We ran HSE on the (10-14) facet of MgCN₂ (magnesium cyanamide) (space group R-3m, #166) (outermost layer N, subsurface MgC, from the bulk band edges) and found that its surface ionization energy is 6.80 eV.

We ran r²SCAN on F6 Rh1 Zn1 (space group P-31c, #163) and found that its highest spin moment in any atom-centred sphere is 0.58 Bohr magnetons, its splitting between spin-up and spin-down bands averaged over the top 1 eV of filled states is 0.007 eV, its mean spin splitting ⟨ΔEs⟩ of the empty bands (lowest 1 eV) is 0.00 eV and its min E(other magnetic orders) − min E(altermagnetic orders) is -0.1 meV per magnetic atom.

When SrCa2H6 (space group Immm) is calculated with r²SCAN, the density-of-states mass of conduction electrons is 1.2 m_0, the electron effective density of states (Nc) at 300 K is 3.5e+19 cm^-3, the energy distance from the lowest conduction band to the next is 0.84 eV, the effective hole mass is 0.33 m_0, the density of states effective mass of holes is 0.32 m_0 and the Nv at 300 K is 4.6e+18 cm^-3.

When Ga1 Hg2 Na1 S4 (space group C2, #5) is calculated with GGA-PBEsol, the density is 5.329 g/cm^3 and the ⟨dNN⟩ is 2.400 angstrom.

When Sn1 Sr1 Te2 (space group R-3m, #166) is calculated with r2SCAN+rVV10 shifted to the HSE06 gap, the calculated absorption onset relative to the band gap is 0.29 eV, the threshold energy for direct absorption of 10 per micrometer is 2.27 eV, the direct contribution to the absorption coefficient at 589 nm is 3.6 per μm and the limiting efficiency of a 0.5-micrometre-thick solar cell based on the direct absorption spectrum is 21.6 %.

When Co1 Ni1 Zn1 Zr1 (space group F-43m, #216) is calculated with optB88-vdW, the N(E) within ~0.2 eV of EF is 0.856 states/eV per atom and the Fermi velocity averaged over the Fermi surface is 3.129 10⁵ m/s.

We ran r²SCAN on dolomite calcium magnesium carbonate(01-12) (outermost layer C, subsurface O) and found that its γ_surf is 0.75 J/m².

When Co1 Ge2 Zr1 (space group P4/nmm, #129) is calculated with GGA-PBEsol, the lowest optical-branch frequency at the BZ center (negative for an imaginary mode) is 100.0 1/cm, the 300 K lattice-scattering resistivity in the basal plane is 18.96 uOhm cm, the phonon contribution to the c-axis resistivity at 300 K is 28.13 uOhm cm, the electron-phonon coupling constant λ is 0.344 and the electron mean free path (EMFP) at 300 K is 6.569 nm.

We ran r²SCAN on half-Heusler TbPtSb and found that its ⟨V_Bader⟩(Tb) is 17.1 Å³, its ⟨V_Bader⟩(Pt) is 26.0 Å³ and its ⟨V_Bader⟩(Sb) is 28.5 Å³.

When Lu15 O24 Sc1 (space group C2, #5) (temp. 300 K) is calculated with r²SCAN, the frequency at which the normalised accumulated lattice thermal conductivity for 100 nm crystallites reaches 50% is 63 1/cm and the frequency at which the normalised accumulated lattice thermal conductivity for 100 nm crystallites reaches 90% is 131 1/cm.

We ran HSE06+BSE on Lu1 O8 Sc1 Ta2 (space group P2, #3) (remark: doubtful) and found that its binding energy Eb of the lowest-energy direct exciton is 0.715 eV and its refractive index at 589 nm including excitonic effects is 2.224.

When KBS2O8 (space group P4/ncc) is calculated with r²SCAN, the rms thermal displacement of O atoms parallel to c at 298 K is 0.116 angstrom and the rms thermal displacement of O atoms normal to the c axis at 298 K is 0.119 angstrom.

We ran vdW-DF-cx on S1 Zr2 (space group P-3m1, #164) and found that its N(E) within ~0.2 eV of EF is 0.456 states/eV per atom and its Fermi velocity averaged over the Fermi surface is 3.447 10⁵ m/s.

We ran MS-B86bl on Mn6FeAlO2 (space group Fm-3m) and found that its N(E) within ~0.2 eV of EF is 0.395 states/eV per atom, its spin polarisation near the Fermi level is -42.08 % and its largest atomic spin magnetic moment is 3.149 Bohr magnetons.

When CsErZnTe3 (space group Cmcm) (on the r2SCAN+rVV10 structure) is calculated with HISS (remark: 4f levels left out), the calculated bandgap energy is 2.34 eV. Measurements on it find a band gap of 2.12 eV (orthorhombic, approximate).

We ran r²SCAN on Ca2Au3Zn4Ge (space group P-4m2) and found that its plasma frequency is 5.00 eV, its rms electron group velocity at EF is 6.97 ×10⁵ m/s, its product of resistivity and mean free path is 14.7 ×10⁻¹⁶ Ω m², its ħω_p,min is 2.58 eV, its maximum Drude plasma frequency is 5.85 eV and its resistivity × MFP along the best axis is 10.9 ×10⁻¹⁶ Ω m².